When tetragonal IrPdAl2 (No. 123) is calculated with r2SCAN, the absorptive part of the interband relative permittivity at 3 eV is 9.7 and the absorptive part of the interband relative permittivity at 5 eV is 6.3.
When a native O interstitial (O_i) in monoclinic BaGa2Ge2O8 (No. 14) is calculated with r2SCAN with HSE06 band edges, the (2+/+) thermodynamic transition level above the valence band edge is 0.61 eV, the (2+/+) thermodynamic transition level below the conduction band edge is 4.71 eV, the (+/0) thermodynamic transition level above the valence band edge is 1.25 eV, the (+/0) thermodynamic transition level below the conduction band edge is 4.07 eV, the (0/-) thermodynamic transition level above the valence band edge is 2.94 eV and the (0/-) thermodynamic transition level below the conduction band edge is 2.38 eV.
When monoclinic Sr4Rh3C5 (No. 12) is calculated with r2SCAN, the cell volume per atom is 19.0 Å³ per atom.
We ran r2SCAN+rVV10 on triclinic C8H7EuO9S (No. 2) and found that its depth of the other spin channel's band edge below the valence band maximum is 0.09 eV and its energy separation between the spin-up and spin-down conduction band minima is 3.16 eV.
We ran LDA on a (101) surface slab of ScAgAs2 (thickness ≈ 11 Å, indices referred to the ordered cell) and found that its calculated bandgap energy is 0.00 eV.
When trigonal BaBiAsO6 (No. 149) (T = 600 K) is calculated with r2SCAN, the lattice thermal conductivity is 2.4 W/(m·K), the κ_L (isotopically pure) is 2.4 W/(m·K), the κ_lat (grain size 100 nm) is 2.0 W/(m·K), the thermal diffusivity of the lattice is 0.97 mm²/s, the heat capacity at constant volume (C_v) is 2.47 MJ/(m³ K) and the C_v-weighted anharmonic phonon linewidth as % of frequency is 3.2.
We ran r2SCAN+rVV10 on Cs4GaCl5 (I4) and found that its minimum Ga–Cl interatomic distance is 2.45 angstrom and its minimum Cs–Cl interatomic distance is 3.40 angstrom.
We ran revTPSS on hexagonal HfVCN (No. 187) (remark: doubtful: the average over energy may be far from the value at the Fermi level itself, and can even change the other way) and found that its density of electronic states g(E) within roughly 0.2 eV on either side of the Fermi level is 0.171 states/eV per atom.
We ran r2SCAN+rVV10 on cubic Cs2LiAcCl6 (No. 225) and found that its highest NQR transition frequency for Cl is 1.70 MHz.
We ran r2SCAN+rVV10 on monoclinic CaSnS3 (No. 14) and found that its E_hull is 106 meV/atom, its cohesive energy per atom is 4.18 eV atom⁻¹, its ρ is 3.29 g/cm^3 and its formation energy with SOC is -1.198 eV atom⁻¹.
When CuMg2V2O8 (P21/c) is calculated with r2SCAN, the calculated bandgap energy is 1.38 eV.
We ran r2SCAN on BaMgZnAl2 (Imm2) and found that its density of states at the Fermi level is 0.42 per eV per atom.
We ran r2SCAN+rVV10 on monoclinic C10H16O2 (No. 4) and found that its electron effective mass along b is 8.5 m₀, its electron effective mass in a direction tilted 9 degrees from the a axis is 9.6 m₀ and its effective electron mass at 9° to the ab-plane normal is 14 m₀.
When tetragonal Pd2AgCu3 (No. 139) (I4/mmm-ordered, unlike-pair fraction 67%) is calculated with r2SCAN, the cell volume per atom is 13.5 Å³ per atom.
We ran r2SCAN on a dilute Si solute in Hf6CN2 (P-31m) and found that its dissolution energy of silicon is 0.39 eV, its ΔH_sol(Si) at saturation is 2.54 eV and its volume change per Si solute atom is 10.7 Å^3.
When monoclinic CaSn(AsO4)2 (No. 12) is calculated with r2SCAN, the shear modulus of elasticity is 42.9 GPa, the Young's modulus is 105 GPa, the Poisson's ratio ν is 0.23, the ρ is 4.46 g/cm^3, the bulk modulus is 54.3 GPa and the elastic anisotropy index Aᵁ is 1.3.
We ran HSE06 on orthorhombic BiCu3O2(SeO3)2Br (No. 59) and found that its calculated monolayer bandgap E_g is 2.84 eV.
We ran r2SCAN on ZnCd3As8 (P-3m1) and found that its ρ is 6.509 g/cm^3, its mean NN distance is 2.689 angstrom, its lattice parameter a is 7.517 angstrom, its c is 5.224 angstrom, its average bond length from Cd to its 6 closest atoms is 2.899 angstrom and its average bond length from Zn to its 6 closest atoms is 2.815 angstrom.
When MoO2Br2 (Cc) is calculated with r2SCAN+rVV10 and r2SCAN, the second-order elastic constant C44 is 21.8 GPa, the second-order elastic constant C55 is 13.5 GPa, the second-order elastic constant C66 is 10.9 GPa, the second-order elastic constant C15 is -0.4 GPa, the second-order elastic constant C25 is -9.0 GPa and the second-order elastic constant C35 is -10.6 GPa.
When trigonal PdAg5Sn2 (No. 156) is calculated with PBEsol, the compression modulus is 96 GPa.
When trigonal In2GeTeSe (No. 156) is calculated with HSE06, the calculated bandgap energy is 0.47 eV.
When orthorhombic CsMgZnF6 (No. 74) is calculated with r2SCAN, the net spin moment is 0.11 Bohr magnetons per atom.
When orthorhombic BaAuIn2Ga (No. 44) is calculated with r2SCAN, the E_f is -0.57 eV atom⁻¹.
We ran r2SCAN+rVV10 on monoclinic Cu3Te4 (No. 12) and found that its free-carrier plasma energy without interband screening is 4.03 eV, its smallest eigenvalue of the unscreened plasma frequency tensor is 2.56 eV, its lowest volume plasmon energy E_p is 16.47 eV, its −ε_1/ε_2 at 633 nm is 0.54, its total solar absorptance of an opaque surface is 42 % and its visible light transmittance of a 10 nm film is 40 %.
When α-Hf2O(PO4)2 (C2/m) is calculated with r2SCAN, the cell volume per atom is 13.1 Å³ per atom.
We ran r2SCAN on tetragonal CaIrAl6 (No. 123) and found that its Bader partial charge averaged over Ca sites is 1.35 e.
When amorphous Al2O3–SiO2–MgO (39.9 mol% Al2O3, 32.2 mol% SiO2, 28 mol% MgO) is calculated with r2SCAN+rVV10 (remark: a learned potential made the glass; this method failed its lab check; its conductivities tend to be low), the Allen-Feldman thermal conductivity at 300 K is 1.27 W/(m·K) and the thermal diffusivity at 300 K is 0.554 mm²/s.
When Sc8C3NSe3 (R-3m) is calculated with r2SCAN, the product of resistivity and electron mean free path along the least favourable axis is 60.8 ×10⁻¹⁶ Ω m².
When Heusler Co2MnSb (Fm-3m) (at 1.5 GPa) is calculated with PBEsol, the lowest optical-branch frequency at the BZ center (negative for an imaginary mode) is 202.7 cm⁻¹.
When Al on Na's site in NaAlSiO4 (Pca21) (site 4a at 0.02 0.05 0) is calculated with r2SCAN with HSE06 band edges (remark: further charges may be stable), the ZPL position for hole capture by a center of charge +1 is 4.37 eV, the d_FC (hole capture, initial charge state +1) is 2.26 eV, the ⟨ħω⟩ (h⁺ capture, initial q = +1) is 57 meV, the lower limit on the Huang–Rhys factor for hole capture by a center of charge +1 is 39.9, the classical barrier ΔE_b for non-radiative hole capture in the +1 charge state is 0.49 eV and the PL peak position for radiative hole capture by the +1 charge state is 2.10 eV.
When trigonal ScCu2YO4 (No. 164) is calculated with LDA, the cell volume per atom is 13.5 Å³ per atom.
When triclinic ZnGa2TeS3 (No. 1) is calculated with r2SCAN, the frequency of the most intense Raman mode is 194 cm⁻¹, the area fraction of the most intense Raman line in per cent is 36, the Raman scattering efficiency S of the strongest mode is 1700 ×10⁻⁹ per cm per sr, the Raman efficiency (total) is 4600 ×10⁻⁹ per cm per sr and the isotropic average of the electronic dielectric tensor is 6.35.